Calculated properties

According to r2SCAN+U, Fe2TiO4 (iron titanium oxide) (C2/m, monoclinic) has a conventional cell volume of 311.6 Å³ and a number of atoms in the cell of 28. At the r2SCAN+D3(BJ) level, CuAg2PCl6 (R3) shows a conventional cell volume (hexagonal axes) of 923.8 Å³ and a number of atoms in the cell of 30. According to r2SCAN, K2LiFeH6 (potassium lithium iron hydride) (P-3m1, trigonal) has a conventional cell volume of 130.8 Å³, a number of atoms in the cell of 10 and a volume per atom of 13.08 Å³. According to PBEsol, Ag2Mg2CO (R3m) has a conventional cell volume (hexagonal axes) of 267.4 Å³, a number of atoms in the cell of 18 and a volume per atom of 14.85 Å³. According to r2SCAN, Ga2InSb2 (P-3m1) has a conventional cell volume (5 atoms) of 137.6 Å³. According to PET-OMat-S (machine-learned potential), Zn3P2O8 (Cmce) has a conventional cell volume of 619.3 Å³, a number of atoms in the cell of 52 and a volume per atom of 11.91 Å³. At the PBEsol level, NbV2Ge6 (niobium vanadium germanide) (C222, orthorhombic) shows a conventional cell volume of 267.4 Å³, a number of formula units Z of 2 and a volume per atom of 14.86 Å³. According to r2SCAN, ScZn2Sn2 intermetallic (Cmcm, orthorhombic) has a conventional cell volume of 393.2 Å³ and a number of formula units Z of 4. At the MACE-MPA-0 (machine-learned potential) level, Co3Ni3Cd2C2 (cobalt nickel cadmium carbide) (P4mm, tetragonal) shows a conventional cell volume (Z = 1) of 113.8 Å³ and a volume per atom of 11.38 Å³. At the PBEsol level, CaCu8As4 (calcium copper arsenide) (I4/m, tetragonal) shows a conventional cell volume (26 atoms) of 393.0 Å³ and a volume per atom of 15.11 Å³. According to PET-OMat-S (machine-learned potential), TiWAl6 (P4/mmm) has a conventional cell volume of 123.4 Å³ and a number of atoms in the cell of 8. According to PBEsol, Na2BaNb2O7 (sodium barium niobium oxide) (I4/mmm, tetragonal) has a conventional cell volume (Z = 2) of 319.7 Å³.